r2SCAN run on ScAgGeS3 [Cmcm] finished: CBM effective mass = 0.51 mₑ
PBEsol run on Al2GaSbP2 [Cm] (remark: doubtful) finished: CBM effective mass = 0.34 mₑ
r2SCAN run on Rh2Mg2Ge3 [C2/m] finished: electric field gradient V_zz at Mg = -1.60 ×10²¹ V/m², EFG asymmetry (Mg) = 0.64, abs(C_Q) for Mg = 7.68 MHz, Mg NQR frequency ν_NQR (highest line) = 2.16 MHz, electric field gradient V_zz at Rh = -3.13 ×10²¹ V/m², EFG asymmetry (Rh) = 0.36
r2SCAN run on InZn2CuS4 [Pmn2_1] finished: enthalpy of formation = -0.8 eV/atom
r2SCAN run on AlAu3V [P-1] finished: vanadium 3d density of states at the Fermi energy per eV per vanadium atom = 0.98, gold 5d density of states at the Fermi energy per eV per gold atom = 0.080, aluminum 3p density of states at the Fermi energy per eV per aluminum atom = 0.23
r2SCAN+SOC run on Ti4BN2 [Cmcm] finished: density of states within about 0.4 eV of the Fermi energy = 0.437 states/eV per atom
r2SCAN run on GaSi4As(104) surface [P2_12_12_1] finished: surface ionization potential (IP) = 4.9 eV
r2SCAN run on CuNi [C2/m] finished: second-order elastic constant C11 = 308 GPa, second-order elastic constant C12 = 129 GPa, second-order elastic constant C13 = 140 GPa, second-order elastic constant C22 = 295 GPa, second-order elastic constant C23 = 149 GPa, second-order elastic constant C33 = 279 GPa